First-principles data

* RbInTe3 (space group P21/c): r2SCAN+rVV10 O$_{2}$ uptake by weight in the first reaction step 4.1 %
* K$_{2}$SbAs$_{3}$Te$_{2}$ (space group P$\bar{1}$, No. 2): r2SCAN+rVV10 O$_{2}$ uptake by weight in the first reaction step 4.7 %